Simulation summary

Q: What does r2SCAN give for cubic PtMg (space group P2_13)?
A: The energy given off on taking up N2 is 0.15 eV per molecule and the mass that the first step takes up as N2 is 2.8 %.